crystal	space group	method	V_zz at the Sr nucleus [×10²¹ V/m²]	(V_xx − V_yy)/V_zz at the Sr site	absolute value of eQV_zz/h at the strontium nucleus [MHz]	highest Sr NQR frequency [MHz]	V_zz at the Mg nucleus [×10²¹ V/m²]	(V_xx − V_yy)/V_zz at the Mg site
SrMgAu	#189	r²SCAN	-2.26	0.84	16.7	2.61	0.88	0.53